r²SCAN run on Ni in place of Pt at the interface of PtSi(001) on Si(001), 0.84×10¹⁴ per cm² (remark: another sort of site lies lower; an idealized interface; this method failed its lab check) finished: energy difference, interstitial in the Si interior minus principal interface site = 1.66 eV, energy of an interstitial at the interface relative to the main interface site = -0.16 eV, ΔE vs. main interface site (Pt site, PtSi atomic layer 4) = 0.00 eV, E(Pt site, bulk PtSi) − E(main interface site) = -0.01 eV
r²SCAN run on chlorine interstitial at the WSi2(110)/Si(001) interface, 1.12×10¹⁴ cm⁻² (remark: another sort of site lies lower; an idealized interface; this method failed its lab check) finished: energy difference, interstitial in the Si interior minus principal interface site = 2.73 eV, energy of an interstitial at the interface relative to the main interface site = 0.00 eV, relative energy when substituting for Si in the first WSi2 atomic layer (main interface site = 0) = -0.16 eV, E(interstitial in WSi2 bulk) − E(main interface site) = 8.71 eV, E(Si site, bulk WSi2) − E(main interface site) = 4.43 eV
HSE06 run on Mn in place of Ga or In at the interface of In0.25Ga0.75As on GaAs(001), 1.56×10¹⁴ per cm² finished: E(Ga site, bulk GaAs) − E(main interface site) = 0.21 eV, solute energy relative to the main interface site (substituted for Ga, second atomic layer on the In0.25Ga0.75As side) = 0.00 eV, E(Ga site, bulk In0.25Ga0.75As) − E(main interface site) = -0.03 eV
r²SCAN run on chlorine interstitial at the TiSi(101)/Si(001) interface, 1.69×10¹⁴ cm⁻² (remark: another sort of site lies lower; a lone dopant may differ; an idealized interface; this method failed its lab check) finished: energy difference, interstitial in the Si interior minus principal interface site = 1.35 eV, energy of an interstitial at the interface relative to the main interface site = 0.00 eV, relative energy when substituting for Si in the first TiSi atomic layer (main interface site = 0) = -1.27 eV, E(interstitial in TiSi bulk) − E(main interface site) = 2.34 eV, E(Si site, bulk TiSi) − E(main interface site) = 0.24 eV
HSE06 run on interstitial F at the interface between SiO2 and Si(001), modelled as abrupt, 1.69×10¹⁴ cm⁻² (remark: another sort of site lies lower; energies inside the insulator are largely the cost of charging the slab; an idealized interface; this method failed its lab check) finished: energy difference, interstitial in the Si interior minus principal interface site = 1.34 eV, ΔE_site (O-substitutional, at interface, main interface site = 0) = -0.36 eV, energy of an interstitial at the interface relative to the main interface site = 0.00 eV
r²SCAN run on Ge in place of Si at the interface of C54-TiSi2(311) on Si(111), 1.3×10¹⁴ per cm² (remark: the contact is strongly strained; an idealized interface; this method failed its lab check) finished: energy with respect to the main interfacial site when replacing Si in the silicon interior = 0.07 eV, energy change on moving the solute from the main interface site to a substitutional site in the 6th Si atomic layer = 0.06 eV, relative energy (Si site in the 3rd Si atomic layer vs. main interface site) = 0.05 eV, energy for Si-site substitution in the second atomic layer of Si with respect to the main interfacial site = 0.00 eV, energy on the substitutional site in the first atomic layer of Si relative to the main interface site = 0.04 eV, substitutional impurity energy on the Si site in bulk C54-TiSi2, relative to the main interface site = 0.25 eV
r²SCAN run on Mg_Ge or Mg_Si at the Ge/Si0.25Ge0.75(001) heterointerface, 1.59×10¹⁴ cm⁻² (remark: the alloy is an ordered stand-in) finished: energy on the substitutional site in the first atomic layer of Ge relative to the main interface site = 0.02 eV, energy for Ge-site substitution in the second atomic layer of Ge with respect to the main interfacial site = 0.00 eV, energy with respect to the main interfacial site when replacing Ge in the germanium interior = -0.02 eV
HSE06 run on Al_Si at the abrupt SiO2/Si(001) interface, 1.69×10¹⁴ cm⁻² (remark: energies inside the insulator are largely the cost of charging the slab; an idealized interface; this method failed its lab check) finished: energy with respect to the main interfacial site when replacing Si in the silicon interior = 1.17 eV, energy on the substitutional site in the first atomic layer of Si relative to the main interface site = 0.00 eV
r²SCAN run on interstitial O atom at the Si0.5Ge0.5-on-Ge(001) interface, 1.55×10¹⁴ cm⁻² (remark: the alloy is an ordered stand-in) finished: energy difference, interstitial in the Ge interior minus principal interface site = 1.78 eV, energy of an interstitial at the interface relative to the main interface site = 0.00 eV, E(interstitial in Si0.5Ge0.5 bulk) − E(main interface site) = 0.00 eV
r²SCAN run on interfacial arsenic impurity on silicon lattice sites, TaSi2(10-10) on Si(001), 1.12×10¹⁴ cm⁻² (remark: the contact is strongly strained; an idealized interface; this method failed its lab check) finished: energy with respect to the main interfacial site when replacing Si in the silicon interior = 0.79 eV, energy change on moving the solute from the main interface site to a substitutional site in the 6th Si atomic layer = 0.64 eV, relative energy (Si site in the 3rd Si atomic layer vs. main interface site) = 0.38 eV, energy for Si-site substitution in the second atomic layer of Si with respect to the main interfacial site = 0.22 eV, energy on the substitutional site in the first atomic layer of Si relative to the main interface site = 0.16 eV, relative energy when substituting for Si in the first TaSi2 atomic layer (main interface site = 0) = 0.00 eV